Compound  Symmetry  Case  Method  Remark  Result
LaPtIn3  I4mm  -  r²SCAN  -  width of hyperbolic range 0.00 eV; mean interband ε2 from 800 to 2500 nm 30
amorphous Fe76B14Nb10  -  -  r²SCAN  a learned potential made the glass  density 7.599 g/cm³; mean coordination 12.275; mean bond length 2.549 Å; formation energy 0.065 eV/atom
monoclinic CsNb(PO₄)₂  C2/m, monoclinic  hole carriers  r²SCAN+SOC  The holes are so heavy that they may hop rather than move in bands, which the calculation assumes  Seebeck coefficient at 300 K (doping 1e+18 per cm³) 716 μV/K; Seebeck coefficient at 300 K (doping 1e+19 per cm³) 518 μV/K; Seebeck coefficient at 300 K (doping 1e+20 per cm³) 319 μV/K; Seebeck coefficient at 300 K (doping 1e+21 per cm³) 121 μV/K
rhombohedral Ni₂HfGeO₆  R3, rhombohedral  -  r²SCAN+U  -  elastic constant (C15) -13.5 GPa